DFT results

We ran r2SCAN+rVV10 on BaPb2S3 (space group No. 59) and found that its total magnetic moment is 0.00 μB per formula unit.
When YBeSi (space group P63/mmc) is calculated with DFT (r2SCAN), the magnetic moment is 0.00 μB/formula unit.
When MnZrO3 (space group R-3) is calculated with PBE+U, the net magnetic moment is 0.00 μB/formula unit.
We ran DFT (r2SCAN) on MnReN2 (space group No. 160) (remark: the magnetic order is undecided) and found that its total magnetic moment per formula unit is 4.0 μB.
We ran DFT (r2SCAN) on Ti5Nb2 (space group No. 15) (remark: the magnetic order is undecided) and found that its magnetic moment per formula unit is 0.00 μB.
When LuHgF3 (space group No. 221) is calculated with DFT (r2SCAN), the magnetic moment is 0.00 μB per formula unit.
We ran DFT (r2SCAN) on InNbO4 (space group P2/c) and found that its net moment per formula unit is 0.00 μB.
When TaNbCo4 (space group No. 164) is calculated with DFT (PBE) (remark: another spin order may be lower), the total magnetic moment per formula unit is 1.91 μB.
We ran DFT (r2SCAN) on PrPd2In (space group No. 194) (remark: 4f moments left out) and found that its net moment is 0.00 μB/formula unit.
We ran DFT (r2SCAN) on Cs2PoSe2 (space group Immm) and found that its total magnetic moment is 0.00 μB per formula unit.
We ran DFT (r2SCAN) on V4CrRh (space group No. 65) (remark: the magnetic order is undecided) and found that its total spin moment per formula unit is 0.00 μB.
We ran DFT (r2SCAN) on La8O3N4 (space group No. 12) and found that its net moment m per formula unit is 1.19 Bohr magnetons.
When Zr3SnO8 (space group No. 215) is calculated with hybrid DFT (HSE06), the magnetic moment is 0.00 μB/formula unit.
When Dy3AlN (space group No. 221) is calculated with DFT (PBEsol) (remark: another spin order may be lower), the total spin moment is 14.42 μB/formula unit.
When monoclinic La2SiO5 is calculated with r2SCAN+rVV10, the total magnetic moment per formula unit is 0.00 μB.
When LaCoInO5 (space group Pbam) is calculated with r2SCAN+U, the magnetic moment is 0.00 μB/formula unit.
We ran DFT (PBEsol) on Ti5BSb3 (space group No. 193) and found that its magnetic moment is 0.00 μB/formula unit.
When RhSb (space group No. 62) is calculated with DFT (PBE), the magnetic moment per formula unit is 0.00 μB.
We ran DFT (PBEsol) on FeOCl (space group No. 59) (remark: in its own antiferromagnetic order) and found that its net magnetic moment is 0.00 μB per formula unit.
When Nb6HgPb (space group No. 200) is calculated with DFT (r2SCAN), the magnetic moment is 0.00 μB/formula unit.
When Bi2AuTe5 (space group No. 166) is calculated with r2SCAN+rVV10, the total magnetic moment per formula unit is 0.00 μB.
We ran DFT (r2SCAN) on BaPt4As6 (space group No. 15) and found that its magnetic moment per formula unit is 0.00 μB.
We ran LAK on YTiO3 (space group No. 167) (remark: another spin order may be lower) and found that its net moment m per formula unit is 1.0 Bohr magnetons.
We ran r2SCAN+rVV10 on LiSc2Ru (space group No. 225) and found that its net moment m per formula unit is 0.00 Bohr magnetons.
When CdAl2GeN4 (space group No. 31) is calculated with r2SCAN+rVV10, the net magnetic moment is 0.00 μB per formula unit.
When CsMnTiSe3 (space group Cmcm) is calculated with r2SCAN+rVV10 (remark: the magnetic order is undecided), the net moment per formula unit is 0.00 μB.
When MnPtAgPb (space group No. 215) is calculated with DFT (PBE) (remark: another spin order may be lower), the net magnetic moment is 4.29 μB/formula unit.
When Zr2NbC2 (space group C2/m) is calculated with DFT (r2SCAN), the total magnetic moment is 0.00 μB per formula unit.
We ran DFT (r2SCAN) on K6ZrTi2O9 (space group No. 8) and found that its M_tot is 0.00 μB per formula unit.
We ran AM05 on FeNi3B2 (space group No. 42) (remark: not the ground state) and found that its magnetic moment is 1.83 μB/formula unit.
We ran DFT (r2SCAN) on NaZn4TlSb4 (space group No. 79) and found that its M_tot is 0.00 μB per formula unit.
When LiGaH4 (space group No. 88) is calculated with DFT (r2SCAN), the net moment m per formula unit is 0.00 Bohr magnetons.